Computed values

[r2SCAN meta-GGA] SnNbS2 (#194): L* (CIELAB colour) = 68, a* value = 5, colour coordinate b* = -4, C*ab = 7
[r2SCAN meta-GGA] La2Cu3AlGe4 (#115): L* (CIELAB colour) = 78, a* value = 0.00, colour coordinate b* = 1, C*ab = 1
[r2SCAN meta-GGA] MgAg4Au5 (#123): L* (CIELAB colour) = 92, a* value = -2, colour coordinate b* = 16, C*ab = 16
[r2SCAN meta-GGA] MoNiRu2 (#123): L* (CIELAB colour) = 87, a* value = 1, colour coordinate b* = 0.00, C*ab = 1
[r2SCAN meta-GGA] NiIr (#123): L* (CIELAB colour) = 90, a* value = 1, colour coordinate b* = 3, C*ab = 3
[r2SCAN meta-GGA] YAg2Sn2 (#129): L* (CIELAB colour) = 82, a* value = -2, colour coordinate b* = 5, C*ab = 5
[r2SCAN+rVV10] LaTe2S (#63): L* (CIELAB colour) = 80, a* value = 1, colour coordinate b* = 10, C*ab = 10
[r2SCAN meta-GGA] Ti2MoCu (#123): L* (CIELAB colour) = 80, a* value = -1, colour coordinate b* = -1, C*ab = 1